Within DFT-r2SCAN, ordered TiFeCoIn₀.₅Al₀.₅ (P4̄m2, No. 115) is found to have a nearest neighbours (Co–Al) of 2.55 Å, a nearest neighbours (Ti–Co) of 2.55 Å, a nearest neighbours (Ti–Fe) of 2.56 Å and a nearest neighbours (Fe–In) of 2.63 Å. AgGa₂In₂Mg₅ (P4/mbm, No. 127) was studied in DFT-r2SCAN, where its electrons per atom (filled shells, Ag 4d) equals 9.9, its band centre from the Fermi level (filled shells, Ag 4d) equals -5.59 eV, its electrons per atom (filled shells, In 5s) equals 1.4, its band centre from the Fermi level (filled shells, In 5s) equals -5.16 eV, its electrons per atom (filled shells, In 5p) equals 2.5 and its band centre from the Fermi level (filled shells, In 5p) equals -2.92 eV. Within DFT-r2SCAN, AuCa₂Ge (P4/mmm, No. 123) is found to have a quadrupole coupling size (Ge) of 50.8 MHz and a highest NQR line (Ge) of 8.47 MHz. The (0001) surface of AuBaPt₂ (R3̄m, No. 166) was studied in DFT-PBEsol, where its work function equals 1.79 eV. Within DFT-r2SCAN, CaCs₂S₄Zn₂ (C2/m, No. 12) (+2% uniaxial strain along [010]) is found to have an energy relative to the unstrained cell of 1.932 meV/atom and a uniaxial stress, positive in tension of 1.142 GPa. Within PBEsol+DMFT, FeV₅ (P4/mmm, No. 123) is found to have a largest lasting moment of a d shell in the paramagnet of 0.238 μB, a largest instantaneous moment of a d shell of 1.893 μB and a mass enhancement of the quasiparticles of 1.310. Within WC, Rb3KSe2 (P-4m2) is found to have a hole mass (harmonic mean over directions) of 2.381 m_e. Within r2SCAN+U, Ni₂O₄Zn (P1, No. 1) is found to have a volume of 9.9 Å³/atom. ZrTi3C4 (Cmmm) was studied in BLYP, where its volume equals 11.3 Å³/atom. Ag₂Au₃Pt₂ (C2/m, No. 12) was studied in DFT-r2SCAN, where its states at the Fermi level per eV per atom of its element (Pt 5d) equals 0.65, its states at the Fermi level per eV per atom of its element (Ag 4d) equals 0.046 and its states at the Fermi level per eV per atom of its element (Au 5d) equals 0.094. Within r2SCAN+rVV10 with HSE06 band edges, a carbon vacancy defect in Cu(C₄H₄N₂)(SCN) (P2₁, No. 4) (site 2a at 0.11 0.85 0.55, in equilibrium with the phases into which the crystal would decompose) (remark: Its formation energy is below zero at every Fermi level, so either the crystal takes up this defect in bulk, or a competing phase that would limit it isn't listed) is found to have a formation energy with Fermi level in mid gap of -0.84 eV. Within DFT-r2SCAN, Co3Si (Pm-3m) is found to have a magnetic moment of 1.13 μB/atom.